We ran PBEsol+DMFT on rhombohedral Mo2Co3 intermetallic (R-3m) and found that its Sommerfeld parameter γ is 69.10 mJ/(mol K²).
We ran r²SCAN on tetragonal Hf2CrAl intermetallic (P4/mmm) and found that its E_above_hull is 121 meV per atom, its atomization energy per atom is 5.09 eV/atom, its Fermi-level density of states is 0.61 per eV per atom, its γ_band is 5.72 mJ/(mol K²), its ρ is 10.25 g/cc and its formation energy with SOC is -0.144 eV/atom.
When cubic TaMnFeGa intermetallic (F-43m) is calculated with r²SCAN, the E_above_hull is 107 meV per atom, the atomization energy per atom is 4.79 eV/atom, the Fermi-level density of states is 0.30 per eV per atom, the γ_band is 2.80 mJ/(mol K²), the ρ is 10.58 g/cc and the formation energy with SOC is -0.116 eV/atom.
When orthorhombic potassium arsenide (KAs) (P212121) is calculated with r2SCAN, harmonic, at constant volume, the C_V(298 K) from r2SCAN harmonic phonons is 48.4 J/(mol K).
We ran r2SCAN+rVV10 on La5As4Se (Immm) and found that its E_above_hull is 4 meV per atom, its atomization energy per atom is 5.57 eV/atom, its Fermi-level density of states is 0.23 per eV per atom, its γ_band is 5.5 mJ/(mol K²) and its ρ is 6.11 g/cc.
When cubic Sc2MgRh intermetallic (Fm-3m) is calculated with r²SCAN, the E_above_hull is 85 meV per atom, the atomization energy per atom is 4.27 eV/atom, the Fermi-level density of states is 0.79 per eV per atom, the γ_band is 7.44 mJ/(mol K²) and the ρ is 4.76 g/cc.
We ran r2SCAN+U on rhombohedral copper manganese chromium oxide (CuMnCr2O6) (R3) and found that its E_above_hull is 24 meV per atom, its Fermi-level density of states is 0.11 per eV per atom, its γ_band is 2.6 mJ/(mol K²) and its ρ is 5.47 g/cc.
When Pt2NiAl3 (I-42d) is calculated with PBEsol+DMFT, the Sommerfeld parameter γ is 9.126 mJ/(mol K²).
When orthorhombic chromium cobalt telluride (CrCoTe) (Cmcm) (at 4 GPa) is calculated with PBEsol+DMFT, the Sommerfeld parameter γ is 5.559 mJ/(mol K²).
When YMgRhIr (F-43m) is calculated with r²SCAN, the E_above_hull is 77 meV per atom, the atomization energy per atom is 5.24 eV/atom, the Fermi-level density of states is 0.46 per eV per atom, the γ_band is 4.32 mJ/(mol K²), the ρ is 9.71 g/cc and the formation energy with SOC is -0.618 eV/atom.
We ran r²SCAN on La2GaN3 (C2/c) and found that its lattice vibrational entropy at 50 K is 12.6 J/(mol K), its lattice vibrational entropy at 100 K is 43.8 J/(mol K), its lattice vibrational entropy at 200 K is 103.2 J/(mol K), its lattice vibrational entropy at 298 K is 149.4 J/(mol K), its lattice vibrational entropy at 600 K is 243.6 J/(mol K) and its lattice vibrational entropy at 1000 K is 318.0 J/(mol K).
When BaPd2In2 (P21/m) is calculated with r2SCAN+rVV10, harmonic, at constant volume, the C_V(298 K) from r2SCAN harmonic phonons is 122.0 J/(mol K).